Compound & Symmetry & Theory & Result \\
\hline
La3YSb2 & Ibam & r2SCAN+rVV10 & net magnetization 0.085 T; P(E$_{F}$) -7 % \\
PuLiNa$_{2}$I$_{6}$ & R3, rhombohedral & r2SCAN+rVV10 & net magnetization 0.16 T \\